First-principles data

Task: estimate the r2SCAN meta-GGA result for Cu4HfSe4 [I-42m].
Answer: cell volume V 372.1 Å³ and number of atoms in the cell 18

Task: estimate the MACE-MPA-0 (machine-learned potential) result for TiCrCN [R3m] (remark: not the ground state).
Answer: cell volume V (hexagonal axes, 12 atoms) 105.0 Å³ and volume per atom 8.750 Å³

Task: estimate the PET-OMAD-S (machine-learned potential) result for SnSi2Ge3 [Imm2].
Answer: cell volume V (Z = 2) 280.3 Å³ and volume per atom 23.36 Å³

Q: What does DFT-LDA give for HfS [P63mc]?
A: The cell volume V (Z = 2) is 77.77 Å³.

Q: What does PET-OMat-S (machine-learned potential) give for VAl [P-6m2]?
A: The cell volume V is 29.20 Å³ and the number of atoms in the cell is 2.

Q: What does HSE06 hybrid DFT give for Ba2HfTiRh2As4 [C222]?
A: The cell volume V is 454.0 Å³ and the number of formula units Z is 2.

Task: estimate the MACE-MPA-0 (machine-learned potential) result for Ru4Pd4Ni [I4/mmm].
Answer: cell volume V (18 atoms) 257.5 Å³

Task: estimate the PBE+U result for cubic SnTiO3 [Pm-3m].
Answer: cell volume V (Z = 1) 62.28 Å³

Task: estimate the revPBE result for beta-LiAl [Fd-3m].
Answer: cell volume V (Z = 8) 262.0 Å³

Task: estimate the BEEF-vdW result for Fe3PbSi2 [P-6m2].
Answer: cell volume V (Z = 1) 93.61 Å³

Task: estimate the DFT (PBEsol) result for Pb2CdSe2Te [P3m1].
Answer: cell volume V 167.0 Å³ and number of atoms in the cell 6

Q: What does r2SCAN meta-GGA give for Ag3TcBr2F6 [C2/m]?
A: The cell volume V is 429.8 Å³ and the number of atoms in the cell is 24.

Task: estimate the DFT (PBEsol) result for SiSn [Pmm2].
Answer: cell volume V 320.7 Å³ and number of atoms in the cell 12

Task: estimate the r2SCAN meta-GGA result for BaSr2CuF8 [P-1].
Answer: cell volume V (12 atoms) 196.0 Å³

Q: What does r2SCAN meta-GGA give for LaNi2B2C [I4/mmm]?
A: The cell volume V (Z = 2) is 139.6 Å³.

Q: What does r2SCAN meta-GGA give for Y3Fe4Si4 [I-43m]?
A: The cell volume V (Z = 2) is 375.5 Å³.